Simulation summary

* Si93O7 glass (mass density 2.376 g cm⁻³): r²SCAN with HSE06's shift (remark: a learned potential made the glass; this method failed a lab check: refractive index) refractive index at 633 nm 4.248
* 65ZnO–35SnO2 glass (mol%): r²SCAN with HSE06's shift (remark: a learned potential made the glass) refractive index at 633 nm 2.069
* Si81N19 glass (mass density 2.289 g cm⁻³): r²SCAN with HSE06's shift (remark: a learned potential made the glass; this method failed a lab check: refractive index) refractive index at 633 nm 3.817